DFT results

[r²SCAN+D3] LiMnPO4 (Pnma) (remark: D3 may have made this false): volume of the unit cell (Z = 4) = 296.2 Å³
[r²SCAN] AlPt2Ga (I4/mmm): volume of the unit cell (8 atoms) = 116.8 Å³, volume per atom = 14.60 Å³
[PBE] tetragonal Ca2MgGe2 (P4/mbm, tetragonal): volume of the unit cell = 244.4 Å³, number of atoms in the cell = 10, volume per atom = 24.44 Å³
[PET-MAD-S 1.6 (machine-learned potential)] orthorhombic GeSn3TeSe3 (Amm2, orthorhombic): volume of the unit cell = 448.7 Å³, number of formula units Z = 2
[r²SCAN+rVV10] orthorhombic EuAl2Se4 (Cccm, orthorhombic): volume of the unit cell (28 atoms) = 725.2 Å³
[PET-OMAD-S+D3(BJ) (machine-learned potential)] Cu2GaAlO4 (P-6m2): volume of the unit cell (16 atoms) = 163.1 Å³
[r²SCAN] Rh2NbAl (P4/mmm): volume of the unit cell = 57.72 Å³, number of formula units Z = 1
[r²SCAN] Pb5Zn2Se2Te5 (R3m): volume of the unit cell (hexagonal axes, 42 atoms) = 1325 Å³
[r²SCAN+rVV10] triclinic C13H18BrNO2 (P-1, triclinic): volume of the unit cell (70 atoms) = 627.9 Å³
[PET-OMat-S (machine-learned potential)] TiIrZnAl (F-43m): volume of the unit cell = 234.2 Å³, number of atoms in the cell = 16
[r²SCAN+U] triclinic K4HgPu3O12 (P-1, triclinic): volume of the unit cell = 310.2 Å³, number of atoms in the cell = 20
[r²SCAN] tetragonal VMoFe2 (P4/mmm, tetragonal): volume of the unit cell (4 atoms) = 48.57 Å³
[r²SCAN+rVV10] orthorhombic cesium dibromoiodide (Pnma, orthorhombic): volume of the unit cell = 632.5 Å³, number of atoms in the cell = 16, volume per atom = 39.53 Å³
[r²SCAN] monoclinic BaNi2Bi2 (C2/m, monoclinic): volume of the unit cell (10 atoms) = 246.8 Å³, volume per atom = 24.68 Å³
[PBEsol] orthorhombic TaVNi4 (Pmmn, orthorhombic): volume of the unit cell (12 atoms) = 143.9 Å³, volume per atom = 11.99 Å³
[r²SCAN+rVV10] cubic Sc3SnC (Pm-3m, cubic): volume of the unit cell = 91.80 Å³, number of atoms in the cell = 5
[PET-OMAD-S (machine-learned potential)] La3Mo2N3O4 (Immm): volume of the unit cell (24 atoms) = 322.8 Å³
[LAK] cubic Zn7Al (Fm-3m, cubic): volume of the unit cell (Z = 4) = 493.1 Å³
[r²SCAN] tetragonal Hf2Ir2BiSb (P-4m2, tetragonal): volume of the unit cell = 128.5 Å³, number of atoms in the cell = 6, volume per atom = 21.41 Å³
[r²SCAN] La3HgN (Imma): volume of the unit cell (Z = 4) = 532.8 Å³
[HSE06] hexagonal sodium diselenide (P6_3/mmc, hexagonal): volume of the unit cell = 205.2 Å³, number of atoms in the cell = 8
[B3LYP] orthorhombic Au17InAl18S36 (Amm2, orthorhombic): volume of the unit cell (144 atoms) = 2956 Å³
[r²SCAN0] ScAu (Pm-3m): volume of the unit cell = 38.60 Å³, number of atoms in the cell = 2, volume per atom = 19.30 Å³
[r²SCAN] monoclinic Sc3GeTe2 (C2/c, monoclinic): volume of the unit cell = 577.0 Å³, number of formula units Z = 4